Computed values

r²SCAN with HSE06 band edges run on ZnLaPO (No. 129), vacancy on the zinc sublattice (V_Zn), under the most favorable growth conditions for the defect (remark: further charges may be stable) finished: defect formation energy at the valence band maximum (q = +2) = 1.50 eV, defect formation energy at the valence band maximum (q = 0) = 1.63 eV, defect formation energy at the valence band maximum (q = -2) = 2.13 eV
HSE06+SOC run on PbCsF₃ (No. 161), electrons finished: thermoelectric power (TEP) at 900 K with doping of 1e+18 per cubic centimetre = -586 μV/K, thermoelectric power (TEP) at 900 K with doping of 1e+19 per cubic centimetre = -389 μV/K, thermoelectric power (TEP) at 900 K with doping of 1e+20 per cubic centimetre = -196 μV/K, thermoelectric power (TEP) at 900 K with doping of 1e+21 per cubic centimetre = -59 μV/K
r²SCAN+DMFT at 600 K with a fixed double counting run on TaNb3Mn8AlSn3 (Pm-3m), double counting: fixed, bands: r2scan, kelvin: 600 finished: minimum of the magnetic-ion character at the VBM and at the CBM (DMFT, 0 if gapless or if the gap is set by a wide band) = 0.00 %
r²SCAN+rVV10 with HSE06 band edges run on I4/mmm In(110) on Ia-3 In2O3(100) (remark: this method failed a lab check: a barrier's change between two metals on one substrate) finished: electron barrier height = -0.33 eV, hole barrier height = 2.93 eV